Calculated properties

[rev-vdW-DF2] Li2ErYTe4 in R-3m: unit cell volume (hexagonal axes, Z = 3) = 671.0 Å³
[PET-OMat-S (machine-learned potential)] Ni3Pb in Pm-3m, no. 221: unit cell volume (Z = 1) = 54.95 Å³
[PBE0] FeB-type titanium monosilicide in Pnma, no. 62: unit cell volume (8 atoms) = 116.0 Å³, volume per atom = 14.50 Å³
[rev-vdW-DF2] MoSTe in P63mc: unit cell volume = 129.5 Å³, number of atoms in the cell = 6
[DFT (r2SCAN)] V2WCr3 in Cmmm, no. 65: unit cell volume = 156.5 Å³, number of formula units Z = 2
[DFT (r2SCAN)] SrNi2SiGe in I4mm, no. 107: unit cell volume (10 atoms) = 173.4 Å³
[DFT (r2SCAN)] B2 ScAg: unit cell volume (Z = 1) = 39.89 Å³
[DFT (r2SCAN)] Pu2F5 in Ibam, no. 72: unit cell volume (Z = 4) = 381.9 Å³
[DFT (r2SCAN)] tetragonal pentatantalum trisilicide: unit cell volume = 505.0 Å³, number of atoms in the cell = 32, volume per atom = 15.78 Å³
[DFT (r2SCAN)] MgAuSb in F-43m, no. 216: unit cell volume = 272.0 Å³, number of atoms in the cell = 12, volume per atom = 22.67 Å³
[DFT (PBEsol)] Ba3CoTa2O9 in P-3m1: unit cell volume = 200.1 Å³, number of formula units Z = 1
[DFT (r2SCAN)] CrB-type niobium monoboride: unit cell volume = 91.34 Å³, number of atoms in the cell = 8